Computed values

Calculations on AlTa$_{5}$C$_{4}$ [R$\bar{3}$m, no. 166] (compare: mixture) with BEEF-vdW against the same mixture yield a reaction energy for formation from competing phases with the BEEF-vdW functional of 54 meV per atom.